At the DFT (r2SCAN) level, Ta<sub>2</sub>BSb (P6<sub>3</sub>/mmc, hexagonal) shows a permittivity at 633 nm (ε1) of -2.8 and a permittivity at 633 nm (ε2) of 20.
According to optB86b-vdW, NiCrSb<sub>2</sub> (P6<sub>3</sub>/mmc, hexagonal) (remark: not the ground state) has a density of states within about 0.2 eV of the Fermi level of 0.722 states/eV per atom, a spin polarisation near the Fermi level of 1.38 % and a largest spin moment on one atom of 3.199 μB.
At the DFT (r2SCAN) level, the (001) surface of Hf<sub>3</sub>ZrN (Cm, monoclinic) shows an adsorption energy of H by r2SCAN of -1.22 eV.
At the DFT (r2SCAN) level, Ba2La3Sn4 (P21/c) shows a bulk modulus of 42 GPa.